1. LuGeSbO6 (space group P312, No. 149): r2SCAN meta-GGA cell volume (9 atoms) 106.1 Å³, volume per atom 11.79 Å³